DFT results

[HSE] Co2P2O7 (C2/m), (110) surface, 15.0 Å film (remark: doubtful: two programs disagree under PBEsol): calculated band gap Eg = 4.43 eV
[r²SCAN] Sn₃Be₈TaSi₄As₁₆ (I4̄): mass per unit volume = 4.86 g cm⁻³, decomposition energy ΔEd (compound minus competing phases) = 83 meV/atom, cohesive energy (E_coh) = 3.72 eV/atom
[r²SCAN+rVV10] In₄AgAs₃ (P3̄m1): cell volume per atom = 26.4 Å3/atom
[HISS] CH₄N₂Se (Pmc2₁), under +5.4% shear between [100] and [001]: calculated lowest direct bandgap = 4.484 eV, directionally averaged hole effective mass (harmonic mean) = 1.113 m₀
[HSE] AlSrF₅ (P2₁/c), Al self-interstitial: (+3/+1) level relative to the valence band maximum = 6.61 eV, (+3/+1) level's depth below the conduction band minimum = 3.21 eV
[r²SCAN] SnIn₂Pt₂IrY₃ (Amm2): In-site Vzz = -2.11 ×10²¹ V/m², asymmetry parameter η of the In EFG tensor = 0.66, modulus of the indium nuclear quadrupole coupling e²Qq/h = 39.4 MHz, highest NQR transition frequency for In = 6.32 MHz, Sn-site Vzz = -2.02 ×10²¹ V/m²
[r²SCAN] Nd₂CaS₂F₄ (I4/mmm): hole effective mass mh* in the (001) plane = 0.42 m₀
[HSE06 + spin-orbit coupling] AgAlS2 (P3m1), holes: Seebeck coefficient S at T = 600 K and doping concentration 1e+18 cm⁻³ = 735 μV/K, Seebeck coefficient S at T = 600 K and doping concentration 1e+19 cm⁻³ = 537 μV/K, Seebeck coefficient S at T = 600 K and doping concentration 1e+20 cm⁻³ = 341 μV/K, Seebeck coefficient S at T = 600 K and doping concentration 1e+21 cm⁻³ = 162 μV/K
[r²SCAN] MoW₂ (C2/m): distance between nearest molybdenum atoms = 2.73 Å, minimum W–Mo interatomic distance = 2.74 Å
[HSE] InAl2As3 (Cc): calculated band gap Eg = 2.04 eV
[LAK] Bi₂IrLiO₆ (R3): calculated band gap Eg = 0.00 eV
[r²SCAN with HSE06 band edges] AlSb (001)–Ba interface (remark: this method failed a lab check: a barrier's change between two contacts on one III–V crystal; this method failed a lab check: a barrier's change between two nitrides or other such compounds on Si or Ge): n-type SBH = 0.553 eV, p-type SBH = 1.02 eV
[r²SCAN] Zn2SeTe (P3m1): lowest q = 0 optical phonon frequency ν_opt (minus sign if imaginary) = 36.94 cm^-1
[rev-vdW-DF2] Lu₂MgB₆ (P6₃/mmc): density of electronic states g(E) within roughly 0.4 eV on either side of the Fermi level = 0.270 states/eV per atom
[r²SCAN] Fe2CrGe (Fm-3m), (110) surface: surface energy = 1.67 J/m^2
[HSE] NaSrBiSe3 (P21/m): calculated smallest direct band-gap energy Eg,dir = 2.35 eV, calculated fundamental gap including spin–orbit effects = 1.63 eV, calculated min. direct gap (incl. SOC) = 1.76 eV
[r²SCAN] SnGaNb₄C₂ (P6̄m2): DOS at EF with SOC = 0.44 per eV per atom
[r²SCAN] Ti₆SiAs₂ (P6̄2m): shear modulus G = 84.6 GPa, E-modulus = 213 GPa, lateral contraction ratio ν = 0.26, mass per unit volume = 5.41 g cm⁻³, B = 147 GPa, universal anisotropic index = 0.05
[r²SCAN+U] MoCoSr₂O₆ (C2/m): ΔE_hull = 0.0 meV/atom, mass per unit volume = 5.71 g cm⁻³
[r²SCAN] (BaₓSr₁₋ₓ)₂SiO₄ (x = 0.625) (Pnma), randomly substituted solid solution (remark: The cell didn't keep the structure that is given, since the atoms of one kind of site moved 0.26 Å together, so its values are those of a distorted form): cell volume per atom = 15.3 Å3/atom
[r²SCAN] BaCrN3 (P21/m): local magnetic moment on Cr = 1.13 Bohr magnetons
[r²SCAN] VMg₂N₃ (Cmc2₁): heat of formation = -1.16 eV/atom
[r²SCAN] InY₃O₆(213̄1) slab (R3̄): surface energy = 1.34 J/m^2
[HSE] Ba₂P₆O₁₇ (P2₁): calculated band gap Eg = 7.44 eV
[r²SCAN+U+rVV10] CsPbCoCl5 (C2/c): average electron effective mass = 11.00 m₀
[r²SCAN] ZnRhSr₂N (P4/mmm) (remark: metallic, and in good metals electrons carry most of the heat): Pugh's ratio B/G = 1.85, speed of longitudinal sound waves = 4.64 km s⁻¹, transverse elastic wave velocity vt = 2.60 km s⁻¹, average acoustic velocity = 2.90 km s⁻¹, Debye temperature (ΘD) = 308 K, minimum phonon thermal conductivity = 0.70 W/mK
[r²SCAN+rVV10] 1T-TaSe₂–ML PtTe₂ interface: rigid work of separation = 0.329 J/m^2, interlayer spacing at the contact = 3.338 Å, work function Φ of the contact = 4.828 eV
[r²SCAN] Cr₁₃V₂ (P1̄): distance between nearest chromium atoms = 2.55 Å, minimum V–Cr interatomic distance = 2.55 Å
[r²SCAN] AlCu₂Se₂S (Cc): plasma energy = 2.48 eV, RMS Fermi velocity = 3.03 ×10⁵ m/s, ρ0 × λ = 25.7 ×10⁻¹⁶ Ω m², plasma frequency along the direction where it is lowest = 2.20 eV, maximum plasma frequency = 2.93 eV, ρλ product along the best axis = 18.3 ×10⁻¹⁶ Ω m²
[r²SCAN+rVV10] Nb₈AsP₇ (Cmm2), external pressure of 6 GPa: density of electronic states g(E) within roughly 0.4 eV on either side of the Fermi level = 0.208 states/eV per atom
[r²SCAN] Ga₃In₃Mg₄ (I4̄3d): modulus of the indium nuclear quadrupole coupling e²Qq/h = 104 MHz, highest NQR transition frequency for In = 17.4 MHz, Ga-site Vzz = -5.23 ×10²¹ V/m², asymmetry parameter η of the Ga EFG tensor = 0.00, modulus of the gallium nuclear quadrupole coupling e²Qq/h = 21.6 MHz, highest NQR transition frequency for Ga = 10.8 MHz
[HSE] Mg4Pt2GaGe, (11-20) film, about 11 Å thick (on the ordered crystal's own axes), with Ag for the outermost Mg: workfunction = 4.61 eV